Computed values

A15 V3Au was studied in r2SCAN+D3(BJ), where its density of states N(E) averaged over approximately E_F ± 0.4 eV equals 1.338 states/eV per atom.